DFT results

Calculations on Na3NbO4 [C2/m] with r2SCAN yield a vibrational free energy (50 K) of 60 meV/atom, a vibrational free energy (100 K) of 58 meV/atom, a vibrational free energy (200 K) of 49 meV/atom, a vibrational free energy (298 K) of 32 meV/atom, a vibrational free energy (600 K) of -59 meV/atom and a vibrational free energy (1000 K) of -236 meV/atom. With r2SCAN, we obtain for LiGaOS [Pmc2₁] an electron mass (along a) of 0.27 m_e, an electron mass (along c) of 0.37 m_e and an electron mass (along b) of 0.41 m_e. With r2SCAN, we obtain for Sc8GaSn2 [C2/m] an electrons per atom (filled shells, Sn 5s) of 1.4, a band centre from the Fermi level (filled shells, Sn 5s) of -8.00 eV, an electrons per atom (filled shells, Sn 5p) of 3.4 and a band centre from the Fermi level (filled shells, Sn 5p) of -2.68 eV. With r²SCAN+rVV10, we obtain for InSb2Se4 [R-3m] a net moment of 0.00 μB per atom. With r²SCAN+rVV10 with HSE06 band edges, we obtain for Ni(Zr) in Zr₂SeS₃ [C2/m] (Wyckoff 4i, at 0.25 0 0.12 in direct coordinates) (remark: further charges may be stable) a zero phonon line (electron capture at charge 0) of 0.70 eV, a relaxation energy (electron capture at charge 0) of 0.50 eV, a mean phonon energy (electron capture at charge 0) of 27 meV, a lower bound on the Huang Rhys factor (electron capture at charge 0) of 18.3 and a classical barrier to nonradiative capture (electron capture at charge 0) of 0.02 eV. With PBEsol, we obtain for Ba2Au3Ga4Ge [P-4m2] a density of states within about 0.4 eV of the Fermi level of 0.492 states/eV per atom. With PBEsol+DMFT, we obtain for ZnCuSi₂O₆ [R3] a largest lasting moment of a d shell in the paramagnet of 0.930 μB and a largest instantaneous moment of a d shell of 0.966 μB. With r²SCAN+rVV10, we obtain for K₂Tl₃Br₅ [C2/m] a mean electron mass of 1.00 electron masses.